According to r²SCAN, Sn2Cr13Ni9Be8O40 in P-1, triclinic has a volume of the unit cell of 693.4 Å³ and a number of formula units Z of 1. According to r2SCAN+rVV10, VBSeS3 in C2/m has a volume of the unit cell (24 atoms) of 452.2 Å³. At the HSE level, InLuC3N6 in R3, rhombohedral shows a volume of the unit cell (hexagonal axes, 33 atoms) of 488.2 Å³ and a volume per atom of 14.79 Å³. According to r²SCAN, NbSnBaRbO6 in F-43m, cubic has a volume of the unit cell of 546.4 Å³ and a number of formula units Z of 4.